1. NiHf2O6 (P321): PET-MAD, harmonic, on a structure that the potential relaxed and DFT didn't ratio of the lowest phonon gap's upper edge to its lower (1 if there is no gap) by a learned potential 1.07, zero-point energy by a learned potential 70.6 meV per atom, vibrational entropy at 298 K by a learned potential 164.7 J/(mol K)